Within r²SCAN, InGa3Al2As6 [C2] is found to have a cell volume V of 567.8 Å³ and a number of formula units Z of 2.

HgMn₆S₇ [I4̄m2, No. 119] was studied in MACE-MPA-0 (machine-learned potential), where its cell volume V (Z = 2) equals 646.7 Å³.

Within r²SCAN, francium hydride [Fm3̄m, No. 225] is found to have a cell volume V (8 atoms) of 275.2 Å³ and a volume per atom of 34.40 Å³.

GdPdCd [P6̄2m, No. 189] was studied in PET-OMat-S (machine-learned potential), where its cell volume V (9 atoms) equals 204.0 Å³ and its volume per atom equals 22.66 Å³.

alpha-polonium was studied in r2SCAN+rVV10, where its cell volume V (1 atom) equals 36.47 Å³.

zinc-blende ZnS [F-43m] was studied in Stillinger-Weber (force field), where its cell volume V (Z = 4) equals 158.0 Å³.

Cs2Li2NpSe4 [C2/m] was studied in r2SCAN+rVV10, where its cell volume V (Z = 2) equals 520.2 Å³.

SrCaGe [P4/nmm] was studied in r²SCAN, where its cell volume V equals 203.0 Å³ and its number of formula units Z equals 2.

Zr₄CO₃ [Pm3̄m, No. 221] was studied in MACE-MPA-0 (machine-learned potential), where its cell volume V equals 99.94 Å³, its number of atoms in the cell equals 8 and its volume per atom equals 12.49 Å³.

Within r²SCAN, MoRu₃Al₂ [P4/mmm, No. 123] is found to have a cell volume V of 82.50 Å³ and a number of atoms in the cell of 6.

Within r2SCAN+D4, LaSBr [P4/nmm] is found to have a cell volume V (6 atoms) of 175.1 Å³.

osmium sesquisilicide [Pbcn, No. 60] was studied in r²SCAN, where its cell volume V equals 560.8 Å³ and its number of formula units Z equals 8.

Within HSE06, TaNb₅N₁₀ [Cm, No. 8] is found to have a cell volume V of 405.3 Å³ and a number of formula units Z of 2.

NaRhF₆ [I4̄m2, No. 119] was studied in r²SCAN, where its cell volume V equals 234.6 Å³ and its number of atoms in the cell equals 16.

bismuth scandium oxide [R3m, No. 160] was studied in LDA, where its cell volume V (hexagonal axes, Z = 3) equals 207.2 Å³.

LaLu₃₁O₃₂(O₂)₁₆ [Cm, No. 8] was studied in r²SCAN, where its cell volume V equals 2342 Å³, its number of atoms in the cell equals 192 and its volume per atom equals 12.20 Å³.

TaVS₅ [P2/m, No. 10] was studied in PBEsol, where its cell volume V equals 280.7 Å³, its number of formula units Z equals 2 and its volume per atom equals 20.05 Å³.

Within PBE, Ca2CoPd2As4 [I4/mmm] is found to have a cell volume V of 688.7 Å³ and a number of atoms in the cell of 36.

Within LDA, sodium thiochromite [P3̄m1, No. 164] is found to have a cell volume V of 67.57 Å³ and a number of atoms in the cell of 4.

MgCd₃Zn₂Te₄S₂ [Cm, No. 8] was studied in PET-OMat-S (machine-learned potential), where its cell volume V (24 atoms) equals 719.9 Å³ and its volume per atom equals 29.99 Å³.

Cd₄SSeTe₂ [I4̄2m, No. 121] was studied in vdW-DF3-opt2, where its cell volume V (16 atoms) equals 497.2 Å³.

NbAgSi₂ [P4/nmm, No. 129] was studied in r²SCAN, where its cell volume V (8 atoms) equals 124.6 Å³ and its volume per atom equals 15.57 Å³.

Within r²SCAN, LaCe₂Ir₉ [R3m, No. 160] is found to have a cell volume V (hexagonal axes, Z = 3) of 651.5 Å³.

blue gold (AuIn₂) was studied in CHGNet 0.3.0 (machine-learned potential), where its cell volume V equals 299.6 Å³ and its number of formula units Z equals 4.